Within DFT (r2SCAN), Tm2In in P63/mmc is found to have a total magnetic moment without the 4f contribution of 0.61 μB per formula unit, a magnetization excluding 4f moments of 0.089 T and a spin polarization P at EF (%, excl. 4f moments) of 49.